Cu2Zn3HgB2Se8 in C2; DFT (PBEsol); energy of mixing ΔE_mix (reference states: CuHg2BSe4 and CuZn2BSe4, both in space group I-4) -0.706 meV per atom